DFT results

Q: What does MACE-MPA-0 (machine-learned potential) give for CdSnMg2O4 [Imm2]?
A: The conventional cell volume is 262.3 Å³ and the number of atoms in the cell is 16.

Q: What does r²SCAN+rVV10 give for Na15Ba12MoAs16 [Cm]?
A: The conventional cell volume is 2441 Å³ and the number of formula units Z is 2.

Q: What does optB86b-vdW give for CrB-type YSi [Cmcm]?
A: The conventional cell volume (8 atoms) is 171.3 Å³.

Q: What does PBEsol give for Tl2BiSbS4 [C2/m]?
A: The conventional cell volume (16 atoms) is 407.5 Å³.